Calculated properties

compound  symmetry  functional  mean imaginary part of the interband dielectric function from 800 to 2500 nm
Ge5Ni3Pr2  Ibam  r²SCAN  40
Al4GaW  P6322  r²SCAN  22
Au2Ga2ScSr  P-3m1  r²SCAN  13
Y2Ir3Ge4  Cmce  r²SCAN  30
Au5In  Cmmm  r²SCAN  26
Y2Ir5AlB2  P4/mbm  r²SCAN  22
Ga2SnY  P4/mmm  r²SCAN  41
SrPtAuAl5  Imm2  r²SCAN  26
SrIr6SiAs3  P-6m2  r²SCAN  26
ScAuAl2  P4/mmm  r²SCAN  27
GeRh2Sb  Pmc21  r²SCAN  13
La2RhZn6  P-3m1  r²SCAN  44